rhombohedral CaBiO₃ (#146) / r2SCAN meta-GGA / average electron effective mass 0.70 m_0
monoclinic Ga₃AlN₄ (#6), Ti_Al center / the study of a defect in HSE06 (with r²SCAN's lattice and size correction) / EC − ED (HSE06) 0.69 eV / min(ET − EV, EC − ET) for the deepest defect level in HSE06 0.69 eV